{"compound": "TaNS", "space_group": "R-3m", "method": "r²SCAN with the gap of HSE06, with independent particles", "highest principal refractive index at 1550 nm": 3.24}